First-principles data

r²SCAN with HSE06 band edges predicts that Be incorporated on the Al sublattice in beta-silver aluminate (remark: further charges may be stable) has a ZPL position for electron capture by a center of charge 0 of 1.07 eV, a Franck-Condon shift dFC for capture of an electron by a center of charge 0 of 0.99 eV, an average phonon energy ⟨ħω⟩ for electron trapping at a defect of charge 0 of 48 meV, a lower bound on the HR factor for electron capture at charge 0 of 20.7 and a classical NMP barrier (e⁻ capture, initial charge state 0) of 0.00 eV.
HSE06 predicts that a Pt substitutional in C (carbon) (Fd-3m, no. 227) has a ZPL position for electron capture by a center of charge +1 of 2.84 eV, a Franck-Condon shift dFC for capture of an electron by a center of charge +1 of 0.30 eV, an average phonon energy ⟨ħω⟩ for electron trapping at a defect of charge +1 of 85 meV, a classical NMP barrier (e⁻ capture, initial charge state +1) of 5.31 eV, a free-to-bound emission peak (radiative electron capture, initial q = +1) of 2.54 eV and a photoluminescence linewidth at room temperature for recombination of a conduction-band electron with the defect in charge state +1 of 0.39 eV.
r²SCAN with HSE06 band edges predicts that F on S's site in RuPS (P21/c) has a ZPL position for electron capture by a center of charge +1 of 0.62 eV, a Franck-Condon shift dFC for capture of an electron by a center of charge +1 of 0.22 eV, an average phonon energy ⟨ħω⟩ for electron trapping at a defect of charge +1 of 36 meV, a lower bound on the HR factor for electron capture at charge +1 of 6.2, a classical NMP barrier (e⁻ capture, initial charge state +1) of 0.18 eV and a free-to-bound emission peak (radiative electron capture, initial q = +1) of 0.40 eV.
r²SCAN+rVV10 with HSE06 band edges gives Cd on the Sn site in Cs2CdSn3Se8 (P212121, no. 19) (on the 4a site, fractional coordinates 0.23, 0.43, 0.98) (remark: further charges may be stable) a ZPL position for electron capture by a center of charge -1 of 0.71 eV, a Franck-Condon shift dFC for capture of an electron by a center of charge -1 of 0.60 eV, an average phonon energy ⟨ħω⟩ for electron trapping at a defect of charge -1 of 17 meV, a lower bound on the HR factor for electron capture at charge -1 of 35.7 and a classical NMP barrier (e⁻ capture, initial charge state -1) of 0.01 eV.
r²SCAN with HSE06 band edges predicts that N on O's site in BaGeOF4 (Pbcm) has a ZPL position for electron capture by a center of charge 0 of 3.16 eV, a Franck-Condon shift dFC for capture of an electron by a center of charge 0 of 1.46 eV, an average phonon energy ⟨ħω⟩ for electron trapping at a defect of charge 0 of 55 meV, a lower bound on the HR factor for electron capture at charge 0 of 26.7, a classical NMP barrier (e⁻ capture, initial charge state 0) of 0.50 eV and a free-to-bound emission peak (radiative electron capture, initial q = 0) of 1.70 eV.
r²SCAN with HSE06 band edges predicts that interstitial O in Y3InO6 (R-3) has a zero-phonon energy for hole capture at a centre of charge -1 of 2.65 eV and a Franck–Condon shift for hole capture at charge -1 of 2.23 eV.
r²SCAN with HSE06 band edges gives Mn incorporated on the Dy sublattice in Dy2OS2 (Pnma, no. 62) (multiplicity 4, Wyckoff letter c, fractional position 0.16, 0.25, 0.76) a ZPL position for electron capture by a center of charge 0 of 1.89 eV.
r²SCAN with HSE06 band edges gives Ta incorporated on the Zr sublattice in NASICON-type rubidium zirconium phosphate a zero-phonon energy for hole capture at a centre of charge 0 of 4.76 eV, a Franck–Condon shift for hole capture at charge 0 of 1.10 eV, a mean phonon energy ħω for hole capture at q = 0 of 112 meV, a Huang–Rhys factor S (lower bound, hole capture, q = 0) of 9.8, a classical hole capture barrier (q = 0) of 3.05 eV and an emission peak energy for radiative hole capture in charge state 0 of 3.66 eV.
r²SCAN+rVV10 with HSE06 band edges predicts that a vacant K site in K2Te (potassium telluride) (Fm-3m, no. 225) (remark: further charges may be stable) has a ZPL position for electron capture by a center of charge 0 of 1.82 eV, a Franck-Condon shift dFC for capture of an electron by a center of charge 0 of 0.43 eV, an average phonon energy ⟨ħω⟩ for electron trapping at a defect of charge 0 of 15 meV, a lower bound on the HR factor for electron capture at charge 0 of 28.6, a classical NMP barrier (e⁻ capture, initial charge state 0) of 1.12 eV and a free-to-bound emission peak (radiative electron capture, initial q = 0) of 1.39 eV.
r²SCAN with HSE06 band edges predicts that Sn incorporated on the Ga sublattice in BaGa2Si2O8 (C2/c, no. 15) (8f site at (0.08, 0.12, 0.53)) (remark: further charges may be stable) has a zero-phonon energy for hole capture at a centre of charge -1 of 4.15 eV, a Franck–Condon shift for hole capture at charge -1 of 1.47 eV, a mean phonon energy ħω for hole capture at q = -1 of 57 meV, a classical hole capture barrier (q = -1) of 1.21 eV, an emission peak energy for radiative hole capture in charge state -1 of 2.68 eV and a PL FWHM (300 K, hole capture, initial charge -1) of 0.76 eV.
r²SCAN+rVV10 with HSE06 band edges gives a vacant I site in PtI3 (platinum triiodide) (C2/c, no. 15) (8f site at (0.13, 0.43, 0.14)) a zero-phonon energy for hole capture at a centre of charge -1 of 0.81 eV, a Franck–Condon shift for hole capture at charge -1 of 0.29 eV, a mean phonon energy ħω for hole capture at q = -1 of 7 meV, a Huang–Rhys factor S (lower bound, hole capture, q = -1) of 41.1, a classical hole capture barrier (q = -1) of 0.23 eV and an emission peak energy for radiative hole capture in charge state -1 of 0.52 eV.
r²SCAN with HSE06 band edges gives Li incorporated on the Mg sublattice in spinel magnesium orthosilicate (remark: further charges may be stable) a ZPL position for electron capture by a center of charge 0 of 5.11 eV, a Franck-Condon shift dFC for capture of an electron by a center of charge 0 of 1.40 eV, an average phonon energy ⟨ħω⟩ for electron trapping at a defect of charge 0 of 79 meV, a lower bound on the HR factor for electron capture at charge 0 of 17.6, a classical NMP barrier (e⁻ capture, initial charge state 0) of 2.47 eV and a free-to-bound emission peak (radiative electron capture, initial q = 0) of 3.71 eV.
r²SCAN with HSE06 band edges predicts that a vacant O site in CsNbB2O6 (Pmn21, no. 31) (on the 2a site, fractional coordinates 0, 0.94, 0.39) (remark: further charges may be stable) has a zero-phonon energy for hole capture at a centre of charge +1 of 3.49 eV, a Franck–Condon shift for hole capture at charge +1 of 0.78 eV, a mean phonon energy ħω for hole capture at q = +1 of 123 meV, a classical hole capture barrier (q = +1) of 2.33 eV, an emission peak energy for radiative hole capture in charge state +1 of 2.70 eV and a PL FWHM (300 K, hole capture, initial charge +1) of 0.74 eV.
r²SCAN with HSE06 band edges gives F incorporated on the O sublattice in La2SiO5 (lanthanum oxyorthosilicate) (C2/c, no. 15) (4e (0, 0.25, 0.25)) a zero-phonon energy for hole capture at a centre of charge 0 of 4.97 eV, a mean phonon energy ħω for hole capture at q = 0 of 48 meV and an emission peak energy for radiative hole capture in charge state 0 of 4.05 eV.
r²SCAN with HSE06 band edges gives a vacant O site in cubic zirconium oxysulfide (remark: further charges may be stable) a ZPL position for electron capture by a center of charge +2 of 1.84 eV, a Franck-Condon shift dFC for capture of an electron by a center of charge +2 of 0.53 eV, an average phonon energy ⟨ħω⟩ for electron trapping at a defect of charge +2 of 26 meV, a lower bound on the HR factor for electron capture at charge +2 of 20.7, a classical NMP barrier (e⁻ capture, initial charge state +2) of 0.81 eV and a free-to-bound emission peak (radiative electron capture, initial q = +2) of 1.31 eV.
r²SCAN+rVV10 with HSE06 band edges gives Pa vacancy in RbPaS3 (Pm-3m) a zero-phonon energy for hole capture at a centre of charge -2 of 1.21 eV and a classical hole capture barrier (q = -2) of 0.00 eV.